Computed values

* Al3AsSe3 in Cm: r2SCAN+rVV10 elastic constant (C11) 97.5 GPa, elastic constant (C12) 13.2 GPa, elastic constant (C13) 23.1 GPa, elastic constant (C22) 110 GPa, elastic constant (C23) 29.2 GPa, elastic constant (C33) 88.1 GPa
* scheelite-type MoBaO₄ in I4₁/a, ε_[100] = +2.4%, uniaxial: SOGGA11 computed band gap 4.29 eV; vs measured: unstrained MoBaO4 (scheelite, I41/a): optical gap 4.5 eV (powder, ball-milled 5 h at 500 rpm, crystallite size 24 nm, UV-Vis absorption)